Simulation summary

## rhombohedral elemental bismuth (R-3m, #166)
r²SCAN+rVV10 results
compliances at 0 K (S11 + S12): 14.3 1/TPa
compliances at 0 K (S13): -10.2 1/TPa
compliances at 0 K (S33): 44.7 1/TPa

## InBi (P4/nmm)
r²SCAN+rVV10 results
compliances at 0 K (S11 + S12): 22.2 1/TPa
compliances at 0 K (S13): -19.2 1/TPa
compliances at 0 K (S33): 63.0 1/TPa